Calculated properties

compound & symmetry & functional & result \\
\hline
Ag2PdCa3 & P4/mmm & MS2 & unit cell volume 143.2 Å³; number of formula units Z 1 \\
Ga2Th2KGe2N2 & R-3m & r²SCAN+rVV10 & unit cell volume (hexagonal axes) 1877 Å³; number of formula units Z 9 \\